First-principles data

DFT-HSE06 predicts that SnNi (P6_3/mmc, #194) has a conventional cell volume of 67.53 Å³ and a number of atoms in the cell of 4.
PET-MAD-S 1.6 (machine-learned potential) predicts that Ta3AlC2 (P63/mmc) has a unit cell volume of 157.7 Å³, a number of atoms in the cell of 12 and a volume per atom of 13.14 Å³.
r²SCAN+D3(BJ) predicts that AlInMg3S6 (R3m, #160) has a volume of the conventional unit cell (hexagonal axes) of 714.9 Å³ and a number of atoms in the cell of 33.
DFT-HSE06 predicts that GaB4As2P2Sb (P1, #1) has a volume of the unit cell of 150.3 Å³, a number of atoms in the cell of 10 and a volume per atom of 15.03 Å³.
MACE-MPA-0 (machine-learned potential) gives SnC5Si2 (Amm2, #38) a cell volume V (16 atoms) of 215.6 Å³ and a volume per atom of 13.47 Å³.
DFT-r2SCAN gives thorium brannerite (Ti2ThO6) a unit cell volume (Z = 2) of 232.0 Å³.
DFT-r2SCAN predicts that Al4Ga3Sr2Si (P-4m2, #115) has a cell volume V (10 atoms) of 210.9 Å³ and a volume per atom of 21.09 Å³.
PET-OMat-S (machine-learned potential) predicts that VNb3TaN5 (Cm, #8) has a unit-cell volume (20 atoms) of 212.4 Å³.
DFT-PBEsol gives Al5Co4Fe (P4/mmm, #123) a volume of the conventional unit cell of 112.9 Å³, a number of atoms in the cell of 10 and a volume per atom of 11.29 Å³.
r²SCAN+rVV10 predicts that InRb3Sb2 (Ibam, #72) has a unit cell volume (24 atoms) of 1019 Å³ and a volume per atom of 42.47 Å³.
DFT-r2SCAN predicts that Pd2PSb2Br (P2_1, #4) has a cell volume of 257.1 Å³ and a number of formula units Z of 2.
DFT-r2SCAN gives SrRb2F4 (Cmce, #64) a unit cell volume of 615.7 Å³ and a number of atoms in the cell of 28.
PET-OMAD-S (machine-learned potential) gives AlGaYN3 (Cc, #9) a unit cell volume (24 atoms) of 305.3 Å³.
DFT-PBEsol gives Al2NbHf3 (P-3m1, #164) a cell volume (6 atoms) of 111.8 Å³ and a volume per atom of 18.64 Å³.
DFT-PBEsol gives Nb5Ta3 (P4/mmm, #123) a cell volume of 140.5 Å³ and a number of formula units Z of 1.
rigid-ion Morse (force field) predicts that ZnO (F-43m) has a unit cell volume (8 atoms) of 93.24 Å³.
r²SCAN+rVV10 predicts that In2Cd29Se24S8 (P-42m, #111) has a conventional cell volume of 1749 Å³ and a number of atoms in the cell of 63.
DFT-r2SCAN predicts that Pt3NiCo4 (Immm, #71) has a cell volume of 202.9 Å³, a number of atoms in the cell of 16 and a volume per atom of 12.68 Å³.
PET-MAD-S 1.6 (machine-learned potential) gives ordered CaPdSn0.5Ge1.5 (Cm, #8) a conventional cell volume (16 atoms) of 318.8 Å³ and a volume per atom of 19.93 Å³.
DFT-HSE06 gives BiTaO4 (C2/c) a cell volume (24 atoms) of 316.3 Å³ and a volume per atom of 13.18 Å³.
r²SCAN+rVV10 gives NiNa2P2 (Cmcm, #63) a cell volume V (Z = 4) of 377.8 Å³.
mBEEF predicts that Sn3In3SrBa2H3 (R3, #146) has a unit cell volume (hexagonal axes, 36 atoms) of 955.1 Å³.
DFT (LDA) gives In2Au (Fm-3m, #225) a conventional cell volume of 271.2 Å³, a number of formula units Z of 4 and a volume per atom of 22.60 Å³.
DFT-PBE predicts that SnHfSO3 (Cm, #8) has a unit cell volume of 356.5 Å³, a number of atoms in the cell of 24 and a volume per atom of 14.86 Å³.
r²SCAN+D3(BJ) gives InSiTe3 (P-31m, #162) a volume of the conventional unit cell of 312.8 Å³ and a number of atoms in the cell of 10.
rVV10 predicts that C7H4I2O (P2_1, #4) has a conventional cell volume (Z = 2) of 410.4 Å³.
r²SCAN+rVV10 predicts that BiBr (Pnma) has a unit cell volume (Z = 4) of 276.0 Å³.
DFT-r2SCAN gives antiperovskite Mg3AsN (Pm-3m, #221) a unit cell volume (5 atoms) of 74.30 Å³.
r²SCAN+rVV10 predicts that SmTlO2 (R-3m, #166) has a conventional cell volume (hexagonal axes) of 212.0 Å³ and a number of formula units Z of 3.
r²SCAN+rVV10 gives AgKC2 (P4/mmm, #123) a unit cell volume of 93.05 Å³, a number of atoms in the cell of 4 and a volume per atom of 23.26 Å³.
OFR2 gives frohbergite (FeTe2) a cell volume V of 124.1 Å³ and a number of formula units Z of 2.
r²SCAN+SOC gives Cu4PtPd3 (Im-3m, #229) a cell volume V of 211.8 Å³ and a number of formula units Z of 2.